PtS2 (platinum(IV) sulfide) in P-3m1, no. 164; GFN1-xTB (tight binding); unit-cell volume (Z = 1) 48.54 Å³